Computed values

* (001) Mn(OH)Cl surface in Pnma, H-terminated, with Cl beneath: r²SCAN+U+rVV10 cleavage energy 29.1 meV/Å², tensile surface stress averaged over directions 0.2 N/m
* CoPO3F·3H2O in P-1, (010) surface, ending in H over H and F: r²SCAN+U+rVV10 cleavage energy 33.8 meV/Å², tensile surface stress averaged over directions 0.2 N/m